Simulation summary

TaMo₃Ru₁₀Co₂ [I4/mmm, tetragonal] | PET-MAD-S 1.6 (machine-learned potential) | unit cell volume: 439.2 Å³ | number of atoms in the cell: 32
Na₂Co₅O₁₀ [P1̄, triclinic] | r²SCAN+U+rVV10 | volume of the conventional unit cell (17 atoms): 186.5 Å³
CuAu-ordered In₀.₅Ga₀.₅Sb [P4̄m2, tetragonal] | LAK | unit-cell volume: 136.5 Å³ | number of atoms in the cell: 4
Sc₂Mg₃Ge [Pm, monoclinic] | PET-OMat-S (machine-learned potential) | unit cell volume (Z = 1): 127.6 Å³
ordered AlP₀.₄As₀.₆ [R3m, rhombohedral] | DFT-PBE | unit-cell volume (hexagonal axes, 30 atoms): 672.8 Å³
Y2GeBrCl [C2/m] | r²SCAN+D3(BJ) | unit cell volume: 553.2 Å³ | number of atoms in the cell: 20
wurtzite CdS [P6₃mc, hexagonal] | DFT-PBEsol | cell volume V (Z = 2): 99.29 Å³
GaPO₄ [I4̄, tetragonal] | PET-MAD-S 1.6 (machine-learned potential) | unit cell volume (12 atoms): 177.8 Å³